Simulation summary

Calculations on BaCrF6 in R-3m with HSE yield a unit cell volume (hexagonal axes, 24 atoms) of 340.6 Å³ and a volume per atom of 14.19 Å³.
With GGA-PBEsol, we obtain for InSbNAs in R3m a cell volume (hexagonal axes, Z = 3) of 293.4 Å³.